Calculated properties

Compound	Symmetry	Theory	Unit cell volume (Z = 4) [Å³]
HfMoGa2	Pnma	r²SCAN	266.7